## rhombohedral MgZn4Se2Te3 (R3m, rhombohedral)
OFR2 results
volume of the conventional unit cell (hexagonal axes): 795.9 Å³
number of formula units Z: 3
volume per atom: 26.53 Å³